Crystal & Symmetry & Theory & Result \\
\hline
SrAl$_{4}$ & I4/mmm, no. 139 & AM05 & unit-cell volume (Z = 2) 216.8 Å³ \\
Hf$_{4}$Pd$_{5}$In & P4/mmm, no. 123 & r2SCAN+SOC & conventional cell volume (10 atoms) 180.9 Å³; volume per atom 18.09 Å³ \\
Ta & Im-3m & DFT-r2SCAN & conventional cell volume 36.09 Å³; number of atoms in the cell 2; volume per atom 18.04 Å³ \\
Ca$_{2}$ScPt$_{7}$Si$_{3}$ & I$\bar{4}$m2, no. 119 & DFT-r2SCAN & conventional cell volume 453.4 Å³; number of formula units Z 2 \\
Au$_{2}$Ta$_{4}$O$_{11}$ & Cc, no. 9 & DFT-r2SCAN & cell volume V 839.8 Å³; number of formula units Z 4 \\
Ca$_{8}$Sn$_{2}$Bi & C2/m, no. 12 & DFT-r2SCAN & unit cell volume (22 atoms) 766.3 Å³ \\
kotulskite (PdTe) & - & DFT-r2SCAN & unit-cell volume 86.96 Å³; number of atoms in the cell 4 \\
Ta$_{4}$Hf$_{5}$ & P$\bar{3}$m1, no. 164 & DFT-HSE06 & unit cell volume 185.1 Å³; number of formula units Z 1; volume per atom 20.57 Å³ \\